DFT results

Bi2Te3O10 [C2/c]; r²SCAN; mean first-shell distance at the Te site 1.863 Å
La3Pt4Si2 [C2/m]; r²SCAN; ħω_p 2.96 eV; √⟨v_F²⟩ 3.89 ×10⁵ m/s; ρ0λ product 24.7 ×10⁻¹⁶ Ω m²; smallest intraband plasma frequency 2.16 eV; ωp,max 3.76 eV; figure of merit ρλ along the optimal transport axis 17.0 ×10⁻¹⁶ Ω m²
Zn3CrN4 [Pmn2_1]; HSE06; ε∞ 7.46; refraction index 2.73; birefringence δ 0.116; reflectance in the transparent region below the gap 0.215; electronic polarizability 14.7 Å³ per formula unit
LaScSi [P4/nmm]; r²SCAN; ε2^inter(3 eV) 12; ε2^inter(5 eV) 6.2
C5H8NO8PSr2 [P-1]; HSE06; computed direct gap Eg^dir 5.89 eV; computed Eg (with SOC) 5.86 eV
AgIn6Ti16Se32 [R3m]; r²SCAN; theoretical density 5.20 g/cm3; E_hull (compound itself excluded from the hull) 67 meV per atom; cohesive energy of the solid 4.26 eV per atom
TaFe4 [I4/m]; r²SCAN; cell volume per atom 12.8 Å^3/atom
MoNi8 [I4/mmm]; MACE-MPA-0 (machine-learned potential); formation energy -0.04 eV per atom